DFT results

We ran r²SCAN on tetragonal TiV4W3 (space group P4/mmm) and found that its electric field gradient (EFG) Vzz at titanium nuclei is 0.15 ×10²¹ V/m², its asymmetry parameter η of the Ti EFG tensor is 0.00, its abs(CQ) for Ti is 0.924 MHz, its highest pure quadrupole resonance frequency of titanium is 0.198 MHz, its electric field gradient (EFG) Vzz at vanadium nuclei is -1.74 ×10²¹ V/m² and its asymmetry parameter η of the V EFG tensor is 0.98.
When orthorhombic Bi3Mg8Rh2 (space group Cmmm) is calculated with r²SCAN, the electric field gradient (EFG) Vzz at rhodium nuclei is 1.76 ×10²¹ V/m² and the asymmetry parameter η of the Rh EFG tensor is 0.27.
When hexagonal FePt3 (space group P63/mmc) is calculated with r²SCAN, the electric field gradient (EFG) Vzz at iron nuclei is -1.34 ×10²¹ V/m² and the asymmetry parameter η of the Fe EFG tensor is 0.00.
We ran r²SCAN on monoclinic GePt5 (space group C2/m) and found that its electric field gradient (EFG) Vzz at germanium nuclei is -3.06 ×10²¹ V/m², its asymmetry parameter η of the Ge EFG tensor is 0.43, its abs(CQ) for Ge is 14.5 MHz and its highest pure quadrupole resonance frequency of germanium is 2.38 MHz.
We ran r²SCAN on tetragonal AsCu3S4 and found that its electric field gradient (EFG) Vzz at arsenic nuclei is 0.56 ×10²¹ V/m², its asymmetry parameter η of the As EFG tensor is 0.00, its abs(CQ) for As is 4.18 MHz, its highest pure quadrupole resonance frequency of arsenic is 2.09 MHz, its electric field gradient (EFG) Vzz at sulfur nuclei is 18.7 ×10²¹ V/m² and its asymmetry parameter η of the S EFG tensor is 0.07.
When tetragonal FePdSb2Ti2 (space group I-42d) is calculated with r²SCAN, the electric field gradient (EFG) Vzz at antimony nuclei is -4.29 ×10²¹ V/m², the asymmetry parameter η of the Sb EFG tensor is 0.91, the abs(CQ) for Sb is 56.4 MHz and the highest pure quadrupole resonance frequency of antimony is 15.1 MHz.
We ran r²SCAN on tetragonal AgBa2In4Pt3 (space group P-4m2) and found that its electric field gradient (EFG) Vzz at barium nuclei is -1.74 ×10²¹ V/m², its asymmetry parameter η of the Ba EFG tensor is 0.32, its abs(CQ) for Ba is 9.92 MHz, its highest pure quadrupole resonance frequency of barium is 5.04 MHz, its electric field gradient (EFG) Vzz at silver nuclei is 9.95 ×10²¹ V/m² and its asymmetry parameter η of the Ag EFG tensor is 0.00.
When orthorhombic AgNa3S2 (space group Ibam) is calculated with r²SCAN, the electric field gradient (EFG) Vzz at silver nuclei is -22.0 ×10²¹ V/m², the asymmetry parameter η of the Ag EFG tensor is 0.18, the electric field gradient (EFG) Vzz at sulfur nuclei is 7.03 ×10²¹ V/m², the asymmetry parameter η of the S EFG tensor is 0.01, the abs(CQ) for S is 11.8 MHz and the highest pure quadrupole resonance frequency of sulfur is 5.90 MHz.
We ran r²SCAN on tetragonal Co2NiW (space group I4/mmm) and found that its electric field gradient (EFG) Vzz at tungsten nuclei is 2.90 ×10²¹ V/m², its asymmetry parameter η of the W EFG tensor is 0.00, its electric field gradient (EFG) Vzz at cobalt nuclei is 0.60 ×10²¹ V/m², its asymmetry parameter η of the Co EFG tensor is 0.00, its abs(CQ) for Co is 6.08 MHz and its highest pure quadrupole resonance frequency of cobalt is 1.30 MHz.
When tetragonal Cu4ScSi2 (space group P42/mnm) is calculated with r²SCAN, the electric field gradient (EFG) Vzz at scandium nuclei is -1.14 ×10²¹ V/m², the asymmetry parameter η of the Sc EFG tensor is 0.51, the abs(CQ) for Sc is 6.07 MHz, the highest pure quadrupole resonance frequency of scandium is 1.27 MHz, the electric field gradient (EFG) Vzz at copper nuclei is -0.83 ×10²¹ V/m² and the asymmetry parameter η of the Cu EFG tensor is 0.40.
We ran r²SCAN on CrRh2Pt8 (space group C2/m) and found that its electric field gradient (EFG) Vzz at chromium nuclei is 0.99 ×10²¹ V/m², its asymmetry parameter η of the Cr EFG tensor is 0.41, its abs(CQ) for Cr is 3.58 MHz, its highest pure quadrupole resonance frequency of chromium is 1.84 MHz and its electric field gradient (EFG) Vzz at rhodium nuclei is -0.99 ×10²¹ V/m².
We ran r²SCAN on orthorhombic Al2MoO10Te2 (space group Pnma) and found that its electric field gradient (EFG) Vzz at aluminum nuclei is 1.98 ×10²¹ V/m², its asymmetry parameter η of the Al EFG tensor is 0.45, its abs(CQ) for Al is 7.01 MHz, its highest pure quadrupole resonance frequency of aluminum is 2.03 MHz, its electric field gradient (EFG) Vzz at molybdenum nuclei is -8.67 ×10²¹ V/m² and its asymmetry parameter η of the Mo EFG tensor is 0.50.
We ran r²SCAN on SrRhF6 (space group R-3) and found that its electric field gradient (EFG) Vzz at fluorine nuclei is 16.5 ×10²¹ V/m² and its asymmetry parameter η of the F EFG tensor is 0.20.
When orthorhombic AlHf3Zn3 (space group Imm2) is calculated with r²SCAN, the electric field gradient (EFG) Vzz at aluminum nuclei is 2.02 ×10²¹ V/m², the asymmetry parameter η of the Al EFG tensor is 0.09, the abs(CQ) for Al is 7.15 MHz and the highest pure quadrupole resonance frequency of aluminum is 2.14 MHz.
We ran r2SCAN+rVV10 on monoclinic (NH4)2PO3F·H2O (space group P21/c) and found that its electric field gradient (EFG) Vzz at phosphorus nuclei is 8.23 ×10²¹ V/m², its asymmetry parameter η of the P EFG tensor is 0.05, its electric field gradient (EFG) Vzz at fluorine nuclei is 16.1 ×10²¹ V/m² and its asymmetry parameter η of the F EFG tensor is 0.01.
When Sn6TeSe3S2 (space group C2/m) is calculated with r2SCAN+rVV10, the electric field gradient (EFG) Vzz at tellurium nuclei is 13.2 ×10²¹ V/m², the asymmetry parameter η of the Te EFG tensor is 0.70, the electric field gradient (EFG) Vzz at sulfur nuclei is 3.56 ×10²¹ V/m², the asymmetry parameter η of the S EFG tensor is 0.25, the abs(CQ) for S is 5.98 MHz and the highest pure quadrupole resonance frequency of sulfur is 3.02 MHz.
We ran r²SCAN on rhombohedral HfNi8Y3 (space group R3m) and found that its electric field gradient (EFG) Vzz at hafnium nuclei is 1.06 ×10²¹ V/m², its asymmetry parameter η of the Hf EFG tensor is 0.00, its abs(CQ) for Hf is 86.3 MHz and its highest pure quadrupole resonance frequency of hafnium is 18.5 MHz.
We ran r²SCAN on perovskite CaH3Pd and found that its electric field gradient (EFG) Vzz at calcium nuclei is 0.00 ×10²¹ V/m², its electric field gradient (EFG) Vzz at palladium nuclei is 0.00 ×10²¹ V/m², its electric field gradient (EFG) Vzz at hydrogen nuclei is 0.46 ×10²¹ V/m², its asymmetry parameter η of the H EFG tensor is 0.00, its abs(CQ) for H is 0.032 MHz and its highest pure quadrupole resonance frequency of hydrogen is 0.024 MHz.
We ran r²SCAN on tetragonal rubidium tetrafluoroaluminate (RbAlF4) (space group P4/mbm) and found that its electric field gradient (EFG) Vzz at rubidium nuclei is 0.59 ×10²¹ V/m², its asymmetry parameter η of the Rb EFG tensor is 0.29, its abs(CQ) for Rb is 1.92 MHz, its highest pure quadrupole resonance frequency of rubidium is 0.971 MHz, its electric field gradient (EFG) Vzz at aluminum nuclei is -2.62 ×10²¹ V/m² and its asymmetry parameter η of the Al EFG tensor is 0.00.
We ran r2SCAN+rVV10 on monoclinic CrS2Se4W2 (space group Pc) and found that its electric field gradient (EFG) Vzz at chromium nuclei is -4.83 ×10²¹ V/m², its asymmetry parameter η of the Cr EFG tensor is 0.68, its abs(CQ) for Cr is 17.5 MHz and its highest pure quadrupole resonance frequency of chromium is 9.41 MHz.
We ran r2SCAN+rVV10 on monoclinic Cl6In2NaTl3 (space group C2/m) and found that its electric field gradient (EFG) Vzz at sodium nuclei is 0.78 ×10²¹ V/m², its asymmetry parameter η of the Na EFG tensor is 0.18, its abs(CQ) for Na is 1.97 MHz, its highest pure quadrupole resonance frequency of sodium is 0.991 MHz, its electric field gradient (EFG) Vzz at indium nuclei is 2.73 ×10²¹ V/m² and its asymmetry parameter η of the In EFG tensor is 0.45.
When orthorhombic SrCm2O4 (space group Cmcm) is calculated with r²SCAN, the electric field gradient (EFG) Vzz at strontium nuclei is 6.74 ×10²¹ V/m², the asymmetry parameter η of the Sr EFG tensor is 0.54, the abs(CQ) for Sr is 49.7 MHz and the highest pure quadrupole resonance frequency of strontium is 8.08 MHz.
We ran r²SCAN on Be4B (space group P4/nmm) and found that its electric field gradient (EFG) Vzz at boron nuclei is 0.52 ×10²¹ V/m², its asymmetry parameter η of the B EFG tensor is 0.00, its abs(CQ) for B is 0.508 MHz and its highest pure quadrupole resonance frequency of boron is 0.254 MHz.
When orthorhombic Eu3LiO4 (space group Pnma) is calculated with r²SCAN, the electric field gradient (EFG) Vzz at lithium nuclei is -0.05 ×10²¹ V/m², the asymmetry parameter η of the Li EFG tensor is 0.02, the abs(CQ) for Li is 0.050 MHz and the highest pure quadrupole resonance frequency of lithium is 0.025 MHz.
When rhombohedral BiSTi2 (space group R3m) is calculated with r²SCAN, the electric field gradient (EFG) Vzz at bismuth nuclei is -26.2 ×10²¹ V/m², the asymmetry parameter η of the Bi EFG tensor is 0.00, the abs(CQ) for Bi is 267 MHz, the highest pure quadrupole resonance frequency of bismuth is 44.6 MHz, the electric field gradient (EFG) Vzz at sulfur nuclei is -1.23 ×10²¹ V/m² and the asymmetry parameter η of the S EFG tensor is 0.00.
When SrGe2P2 (space group P42mc) is calculated with r²SCAN, the electric field gradient (EFG) Vzz at phosphorus nuclei is -7.73 ×10²¹ V/m² and the asymmetry parameter η of the P EFG tensor is 0.60.
We ran r²SCAN on MnAu6Ga2 (space group C2/c) and found that its electric field gradient (EFG) Vzz at manganese nuclei is 1.62 ×10²¹ V/m², its asymmetry parameter η of the Mn EFG tensor is 0.95, its abs(CQ) for Mn is 12.9 MHz, its highest pure quadrupole resonance frequency of manganese is 3.45 MHz, its electric field gradient (EFG) Vzz at gallium nuclei is -4.64 ×10²¹ V/m² and its asymmetry parameter η of the Ga EFG tensor is 0.27.
When triclinic niobium(V) iodide (NbI5) (space group P-1) is calculated with r2SCAN+rVV10, the electric field gradient (EFG) Vzz at niobium nuclei is -5.32 ×10²¹ V/m², the asymmetry parameter η of the Nb EFG tensor is 0.66, the abs(CQ) for Nb is 41.2 MHz and the highest pure quadrupole resonance frequency of niobium is 6.62 MHz.
We ran r2SCAN+rVV10 on monoclinic La4PSSb2 (space group P2/m) and found that its electric field gradient (EFG) Vzz at phosphorus nuclei is -0.52 ×10²¹ V/m², its asymmetry parameter η of the P EFG tensor is 0.77, its electric field gradient (EFG) Vzz at sulfur nuclei is -0.95 ×10²¹ V/m², its asymmetry parameter η of the S EFG tensor is 0.70, its abs(CQ) for S is 1.59 MHz and its highest pure quadrupole resonance frequency of sulfur is 0.857 MHz.
We ran r²SCAN on tetragonal FeGa3Rh4 (space group P4/mmm) and found that its electric field gradient (EFG) Vzz at iron nuclei is 3.29 ×10²¹ V/m², its asymmetry parameter η of the Fe EFG tensor is 0.00, its electric field gradient (EFG) Vzz at rhodium nuclei is -1.76 ×10²¹ V/m² and its asymmetry parameter η of the Rh EFG tensor is 0.04.
When rhombohedral Al9Ca2Y (space group R-3m) is calculated with r²SCAN, the electric field gradient (EFG) Vzz at calcium nuclei is -0.21 ×10²¹ V/m², the asymmetry parameter η of the Ca EFG tensor is 0.00, the abs(CQ) for Ca is 0.203 MHz, the highest pure quadrupole resonance frequency of calcium is 0.044 MHz, the electric field gradient (EFG) Vzz at yttrium nuclei is 2.51 ×10²¹ V/m² and the asymmetry parameter η of the Y EFG tensor is 0.00.
We ran r²SCAN on Th2N2Se (space group P-3m1) and found that its electric field gradient (EFG) Vzz at thorium nuclei is 7.87 ×10²¹ V/m², its asymmetry parameter η of the Th EFG tensor is 0.00, its abs(CQ) for Th is 592 MHz, its highest pure quadrupole resonance frequency of thorium is 178 MHz, its electric field gradient (EFG) Vzz at nitrogen nuclei is -0.74 ×10²¹ V/m² and its asymmetry parameter η of the N EFG tensor is 0.00.